Computed values

[r2SCAN+rVV10] KLiBa2Ag2Po3Te3 (Pmmn, #59), spin-paired calculation: crystallographic density Dx = 6.72 g/cm3, atomization energy per atom = 3.40 eV atom⁻¹, total DOS at the Fermi energy = 0.10 per eV per atom
[r2SCAN] ScHfTa2Nb2O3N7 (Cm): crystallographic density Dx = 7.28 g/cm3, ΔE vs. competing phases = 39 meV/atom, atomization energy per atom = 7.02 eV atom⁻¹
[r2SCAN] amorphous Fe77B23 (remark: a learned potential made the glass): mass density ρm = 7.30 g/cm3
[r2SCAN] Ta2Ni9Be (P4/mmm): crystallographic density Dx = 11.04 g/cm3, ΔE vs. competing phases = 25 meV/atom, atomization energy per atom = 5.41 eV atom⁻¹, total DOS at the Fermi energy = 0.12 per eV per atom
[r2SCAN] GaB3Sb4 (Pmm2, #25): crystallographic density Dx = 5.979 g/cm3, mean nearest-neighbour distance = 2.329 Å, lattice constant a = 3.844 Å, unit-cell edge length b = 7.758 Å, c-axis length = 5.487 Å, average distance between B and its 4 nearest neighbours = 2.314 Å
[r2SCAN+U+rVV10] Mo3SCl7 (P3m1, #156): crystallographic density Dx = 3.61 g/cm3
[r2SCAN] Al4SiC2 (Pm, #6): crystallographic density Dx = 2.88 g/cm3, ΔE vs. competing phases = 81 meV/atom, total DOS at the Fermi energy = 0.14 per eV per atom
[r2SCAN] BiSc6Te4 (Cmcm): crystallographic density Dx = 5.72 g/cm3, ΔE vs. competing phases = 93 meV/atom, atomization energy per atom = 4.28 eV atom⁻¹, total DOS at the Fermi energy = 0.51 per eV per atom
[r2SCAN+rVV10] NbV3O10 (I4/mmm, #139): crystallographic density Dx = 3.93 g/cm3, ΔE vs. competing phases = 63 meV/atom, atomization energy per atom = 6.14 eV atom⁻¹
[r2SCAN] AuScW2N4 (R-3m): crystallographic density Dx = 12.26 g/cm3, atomization energy per atom = 6.12 eV atom⁻¹, total DOS at the Fermi energy = 0.23 per eV per atom
[r2SCAN] In2(CN2)3 (P-31c, #163): crystallographic density Dx = 4.59 g/cm3, atomization energy per atom = 4.75 eV atom⁻¹
[r2SCAN] LuYMgS4 (Imma, #74): crystallographic density Dx = 4.11 g/cm3, ΔE vs. competing phases = 7 meV/atom, atomization energy per atom = 5.31 eV atom⁻¹
[r2SCAN] La36W5O66(SO6) (P-1, #2): crystallographic density Dx = 6.50 g/cm3, ΔE vs. competing phases = 44 meV/atom, atomization energy per atom = 6.84 eV atom⁻¹
[r2SCAN+U] ZnV2O4 (I41/a, #88): crystallographic density Dx = 5.16 g/cm3, ΔE vs. competing phases = -46 meV/atom [experimental value: ZnV2O4 (spinel, Fd-3m): density = 5.16 g/cm³ (X-ray density)]
[r2SCAN] MgZn7O8 (Cm): crystallographic density Dx = 5.36 g/cm3, ΔE vs. competing phases = 12 meV/atom, atomization energy per atom = 3.96 eV atom⁻¹
[r2SCAN] K2ZnGeS4 (I-4, #82): crystallographic density Dx = 2.84 g/cm3, ΔE vs. competing phases = 24 meV/atom, atomization energy per atom = 3.40 eV atom⁻¹